DFT results

According to r²SCAN, orthorhombic Hf3CoN (Cmcm) has an energy above hull of 0.0 meV/atom, a cohesive energy of 6.73 eV/atom, a states at Fermi level of 0.35 per eV per atom, an unenhanced Sommerfeld coefficient of 4.15 mJ/(mol K²), a density of 13.06 g/cm³ and a formation energy with spin-orbit coupling of -1.009 eV/atom.
According to r²SCAN, rhombohedral Ta3Nb3Sn2 (R32) has an energy above hull of 7 meV/atom, a cohesive energy of 6.36 eV/atom, a states at Fermi level of 1.44 per eV per atom, an unenhanced Sommerfeld coefficient of 27.20 mJ/(mol K²), a density of 11.82 g/cm³ and a formation energy with spin-orbit coupling of -0.157 eV/atom.